DFT results

At the GGA-PBEsol level, monoclinic TiMo5 in #10 shows a unit cell volume (6 atoms) of 92.02 Å³.
At the HSE level, tetragonal TaRu3Si2 in #123 shows a unit cell volume (Z = 1) of 79.67 Å³.
According to GGA-PBEsol, rhombohedral YInO3 in #161 has a unit cell volume (hexagonal axes) of 404.8 Å³ and a number of formula units Z of 6.
At the r²SCAN+D4 level, m-GaTe shows a unit cell volume of 737.5 Å³ and a number of atoms in the cell of 24.
At the r²SCAN level, monoclinic Cs4AmF10 in #12 shows a unit cell volume (30 atoms) of 681.0 Å³.
At the GGA-PBEsol level, tetragonal Pb3ZrTi2O9 in #123 shows a unit cell volume of 192.4 Å³ and a number of atoms in the cell of 15.
At the BEEF-vdW level, tetragonal La4CuGa in #123 shows a unit cell volume of 179.9 Å³ and a number of atoms in the cell of 6.
According to r²SCAN, rhombohedral Ba2Ni2Si in #166 has a unit cell volume (hexagonal axes, Z = 3) of 408.6 Å³.
At the GFN1-xTB (tight binding) level, orthorhombic Si3GeSn2 in #44 shows a unit cell volume (12 atoms) of 306.1 Å³.
According to r²SCAN+U, orthorhombic MnSO4 in #31 has a unit cell volume of 441.4 Å³ and a number of formula units Z of 6.
At the r²SCAN level, cubic La4O in #221 shows a unit cell volume (Z = 1) of 140.7 Å³.
According to r²SCAN, rhombohedral Ag9Al5In in #146 has a unit cell volume (hexagonal axes) of 834.7 Å³ and a number of formula units Z of 3.
At the LDA level, cubic Rb2MoO4 in #227 shows a unit cell volume of 1016 Å³, a number of formula units Z of 8 and a volume per atom of 18.15 Å³.
According to PBE+U, rhombohedral Bi2FeNiO6 in #146 has a unit cell volume (hexagonal axes, 30 atoms) of 383.7 Å³.
At the LAK level, tetragonal PdIn2 in #140 shows a unit cell volume (12 atoms) of 268.3 Å³.
According to SevenNet-0+D3(BJ) (machine-learned potential), hexagonal AlN in #187 has a unit cell volume (Z = 1) of 16.16 Å³.
According to SevenNet-0 (machine-learned potential), monoclinic MoTeC2Se2 in #10 (remark: doubtful: it relaxed to a cell whose proportions differ from the given one's by over 8%) has a unit cell volume of 128.1 Å³ and a number of atoms in the cell of 6.
According to r²SCAN, rhombohedral Ni4Al3Ge in #146 has a unit cell volume (hexagonal axes) of 290.9 Å³ and a number of atoms in the cell of 24.
At the LDA level, ideal beta-cristobalite SiO2 shows a unit cell volume of 402.7 Å³ and a number of formula units Z of 8.
According to GGA-PBEsol, orthorhombic VMnO4 in #65 has a unit cell volume of 112.2 Å³, a number of atoms in the cell of 12 and a volume per atom of 9.350 Å³.
According to r²SCAN+rVV10, monoclinic RbKLuF5 in #12 has a unit cell volume (32 atoms) of 545.6 Å³.
At the r²SCAN level, orthorhombic Pb2Zn2S3Te in #38 shows a unit cell volume of 444.8 Å³ and a number of atoms in the cell of 16.
At the PET-OMat-S (machine-learned potential) level, orthorhombic Ag3Cu3In2 in #25 shows a unit cell volume of 133.5 Å³, a number of formula units Z of 1 and a volume per atom of 16.69 Å³.
At the HSE level, monoclinic RuAl in #10 shows a unit cell volume (Z = 1) of 26.25 Å³.